ytterbium oxide chloride (space group #166), -3% uniaxial strain parallel to [11-20] by HSE06+D3 => average electron effective mass 1.15 m0
C8H15N3S (space group P-1) by r2SCAN+rVV10 => average electron effective mass 1.80 m0
YCeK2Se4 (space group #10) by r2SCAN+rVV10 => average electron effective mass 2.10 m0
Sr6AsPSb2 (space group Pmm2) by PBEsol+D3 => average electron effective mass 0.41 m0